Simulation summary

1. BaLaNiBiO6 (Cm, no. 8), neutral missing oxygen atom (VO) (site 2 of 4), 30-atom host supercell: HISS calculated gap between filled and empty levels 1.089 eV